DFT results

Calculations on O1-NiO2 (+3% uniaxial strain along [0001], other dimensions held) with PBEsol+DMFT yield a highest long-lived on-site d-electron moment in the paramagnetic (PM) phase of 0.000 μ_B and a maximum equal-time d-shell moment of 1.191 μ_B.
Calculations on Hf2Zr2NbS10 (P3m1) with PBEsol+DMFT yield a highest long-lived on-site d-electron moment in the paramagnetic (PM) phase of 0.280 μ_B, a maximum equal-time d-shell moment of 1.694 μ_B and a quasiparticle mass renormalisation of 1.206.